{"formula": "glassy InGaZnO₄", "case": "Te dopant on a Ga site", "xc": "HSE06 hybrid DFT", "remark": "this method failed its lab check; a learned potential made the glass", "standard deviation of the (+3/+2) charge transition level above the VBM across sites [eV]": 0.22, "standard deviation of the (+2/+1) charge transition level above the VBM across sites [eV]": 0.17, "standard deviation of the (+3/+1) charge transition level above the VBM across sites [eV]": 0.12}
{"formula": "tetragonal AlAsInP", "sg": "P4̄m2, no. 115", "xc": "DSH", "calculated band gap [eV]": 2.1}
{"formula": "tetragonal Co₄GaGe₃Y₂", "sg": "P4̄m2, no. 115", "xc": "r2SCAN meta-GGA", "average partial charge on yttrium by Bader partitioning [e]": 1.74, "average partial charge on cobalt by Bader partitioning [e]": -0.44, "average partial charge on gallium by Bader partitioning [e]": -0.04, "average partial charge on germanium by Bader partitioning [e]": -0.57}
{"formula": "rhombohedral Rh₆SbTe₁₅", "sg": "R3, no. 146", "xc": "r2SCAN meta-GGA", "shear modulus μ [GPa]": 48, "elastic modulus [GPa]": 116}
{"formula": "monoclinic Br₅CaGeRb", "sg": "C2/c, no. 15", "xc": "r²SCAN+rVV10", "NN Ge–Br separation [Å]": 2.56, "NN Ca–Br separation [Å]": 2.85, "NN Rb–Br separation [Å]": 3.40}
{"formula": "SrCuIn", "sg": "P21/m", "xc": "r2SCAN meta-GGA", "absolute value of eQV_zz/h at the copper nucleus [MHz]": 29.1, "maximum copper nuclear quadrupole resonance (NQR) frequency [MHz]": 14.6, "V_zz(In) [×10²¹ V/m²]": -15.7, "In quadrupolar asymmetry parameter η_Q": 0.13, "absolute value of eQV_zz/h at the indium nucleus [MHz]": 294, "maximum indium nuclear quadrupole resonance (NQR) frequency [MHz]": 48.9}
{"formula": "monoclinic manganese(IV) selenite", "sg": "P2₁/c, no. 14", "xc": "Boltzmann equation in the hybrid HSE06", "remark": "without scattering by spins", "ratio of maximum to minimum directional lattice thermal conductivity at 300 K from the Boltzmann transport equation with HSE06": 2.44, "lowest directional lattice thermal conductivity at 300 K from the Boltzmann transport equation with HSE06 [W m⁻¹ K⁻¹]": 6.58, "average lattice thermal conductivity at 300 K (HSE06) [W m⁻¹ K⁻¹]": 11.0}
{"formula": "monoclinic LaS₆Y₃", "sg": "P2₁/m, no. 11", "xc": "r2SCAN meta-GGA", "lanthanum phonon band centre [1/cm]": 109, "yttrium phonon band centre [1/cm]": 145, "sulfur phonon band centre [1/cm]": 227}
{"formula": "monoclinic SeTa₂Te₂", "sg": "C2/m, no. 12", "xc": "r²SCAN+rVV10", "per-atom electron population of the occupied Ta(5d) states": 4.1, "DOS-weighted average of E − E_F over occupied Ta 5d states [eV]": -2.41, "per-atom electron population of the occupied Te(5s) states": 1.8, "DOS-weighted average of E − E_F over occupied Te 5s states [eV]": -11.50, "per-atom electron population of the occupied Te(5p) states": 4.1, "DOS-weighted average of E − E_F over occupied Te 5p states [eV]": -3.27}
{"formula": "rhombohedral HfP₂Se₆", "sg": "R3, no. 146", "xc": "r²SCAN+rVV10", "remark": "without LO-TO splitting", "highest phonon wavenumber at q = 0 (without LO–TO splitting) [1/cm]": 503}
{"formula": "rhombohedral Ga₆InN₇", "sg": "R3m, no. 160", "xc": "MACE-MPA-0 (machine-learned potential)", "arithmetic mean of the Voigt and Reuss shear moduli [GPa]": 87.53, "E_VRH [GPa]": 219.4, "C11 [GPa]": 299.8, "C12 [GPa]": 87.67, "C13 [GPa]": 59.09, "C33 [GPa]": 321.8}
{"formula": "C11H23N3OS2", "sg": "P-1", "xc": "HSE06 hybrid DFT", "calculated E_g (direct) [eV]": 3.99, "calculated fundamental gap including spin–orbit effects [eV]": 3.99}
{"formula": "triclinic C₁₃H₁₂N₂O", "sg": "P1̄, no. 2", "xc": "r²SCAN+rVV10", "mean Bader atomic volume of carbon [Å³]": 9.9, "mean Bader atomic volume of hydrogen [Å³]": 6.0, "mean Bader atomic volume of oxygen [Å³]": 17.0, "mean Bader atomic volume of nitrogen [Å³]": 14.0}
{"formula": "orthorhombic BiCdFeO₄", "sg": "Cmcm, no. 63", "xc": "r²SCAN+U shifted to the HSE06 gap", "RI (long-wavelength limit)": 2.26, "clamped-ion dielectric permittivity ε(∞)": 5.12, "refractive index at 589 nm": 2.39, "long-wavelength birefringence": 0.097, "refractive-index anisotropy at 589 nm": 0.107, "reciprocal dispersive power": 11}
{"formula": "monoclinic N₃Sc₂Ti₂", "sg": "C2/m, no. 12", "xc": "linear response in PBEsol", "EPC constant λ": 0.30}
{"formula": "benitoite-type BaO₉Si₄(101̄1) surface", "xc": "r2SCAN meta-GGA", "remark": "perhaps lowered by a distortion", "surface energy γ [J/m^2]": 1.6}
{"formula": "cubic GaRh₃", "sg": "Pm3̄m, no. 221", "xc": "MACE-MPA-0 (machine-learned potential)", "minimum optical phonon frequency ω_min at the Γ point (imaginary modes negative) [1/cm]": 118.5}
{"formula": "monoclinic SZn₂Zr₄", "sg": "C2/m, no. 12", "xc": "r2SCAN meta-GGA", "maximum ρλ over the transport axes [×10⁻¹⁶ Ω m²]": 20.2}
{"formula": "monoclinic Ca₂MgO₆Ru", "sg": "P2₁/c, no. 14", "case": "300 K", "xc": "r2SCAN meta-GGA", "third-order force as a percentage of the second-order force for classical thermal displacements": 16, "percentage share of four-phonon interactions in the scattering of heat-conducting phonons": 7, "wave-like tunneling share of κ_L in percent": 9}
{"formula": "Tl2CeAg2Te4", "sg": "C2/m", "xc": "r²SCAN+rVV10", "B_0 [GPa]": 35}
{"formula": "BaCa(CO3)2", "sg": "P321", "xc": "HSE06 hybrid DFT", "calculated E_g (direct) [eV]": 6.10, "calculated fundamental gap including spin–orbit effects [eV]": 6.10}
{"formula": "orthorhombic CdDyFrSe₃", "sg": "Cmcm, no. 63", "xc": "r²SCAN+rVV10", "NN Cd–Se separation [Å]": 2.59, "NN Dy–Se separation [Å]": 2.89, "NN Fr–Se separation [Å]": 3.67}
{"formula": "monoclinic Br₃IU", "sg": "C2/m, no. 12", "xc": "HSE06 hybrid DFT", "calculated band gap [eV]": 2.5}
{"formula": "tetragonal CuGeHf₄", "sg": "I422, no. 97", "xc": "r2SCAN meta-GGA", "unscreened plasma frequency [eV]": 3.22, "rms Fermi velocity ⟨v_F²⟩^(1/2) [×10⁵ m/s]": 2.63, "figure of merit ρ_0λ [×10⁻¹⁶ Ω m²]": 14.1, "smallest principal plasma frequency [eV]": 2.68, "Drude plasma energy (maximum over directions) [eV]": 4.09, "ρ_0λ along the best axis [×10⁻¹⁶ Ω m²]": 10.0}